Calculated properties

Na5Co3F14 [P21/c] / r2SCAN+U shifted to the HSE06 gap / n (E ∥ b, λ = 589 nm) 1.50 / 589 nm refractive index along an indicatrix axis inclined at 12° to a 1.51 / 589 nm refractive index for polarization 24° off the c-axis 1.56